DFT results

[PBEsol] Zr2ScFe3Pt6 (C2/m, no. 12): atomic volume = 15 Å³ per atom
[r2SCAN] WCrP2 (Pmc21, no. 26): atomic volume = 14 Å³ per atom
[r2SCAN] ordered Mn3Si0.5Ge0.5C (I-42m, no. 121), +1% equibiaxial strain in (001): atomic volume = 12 Å³ per atom
[mBEEF] RuAl2 (Fddd, no. 70), at p = 3 GPa: atomic volume = 13 Å³ per atom
[r2SCAN+SOC] Pd2Ag2Zn (I4/mmm, no. 139): atomic volume = 15 Å³ per atom
[PBEsol] Ba2IrZnO6 (Fm-3m): atomic volume = 13 Å³ per atom
[r2SCAN] Pd5Al2 (Ibam, no. 72): atomic volume = 15 Å³ per atom
[r2SCAN] Co2AlSi2 (P-3m1): atomic volume = 12 Å³ per atom